At the r2SCAN+rVV10 level, MgSnTe2 in P3m1 (remark: without LO-TO splitting) shows a highest optical phonon frequency at Γ of 247 1/cm.
According to r2SCAN+rVV10 shifted to the HSE06 gap, CsRbCa2Bi2 in P4mm has a n∞ of 2.61, an electronic part of the relative permittivity (εel) of 6.80, an index of refraction n for 589 nm light of 3.28, an optical birefringence (λ → ∞) of 0.018, a birefringence at 589 nm of 0.156 and a direct absorption onset at α = 1 μm⁻¹ of 1.75 eV.
At the r2SCAN with spin–orbit coupling level, mobile electrons in Na5H7Se4O18 in P-1 shows a peak relaxation-time-normalized power factor at room temperature of 3.2 ×10¹⁰ W/(m K² s), a peak relaxation-time-normalized power factor at 600 K of 8.6 ×10¹⁰ W/(m K² s) and a peak relaxation-time-normalized power factor at 900 K of 14 ×10¹⁰ W/(m K² s).
According to r2SCAN+rVV10, a self-trapped electron in Mo2SeS3 in P3m1 (remark: no self-trapped carrier was found) has an EST of 0.00 eV.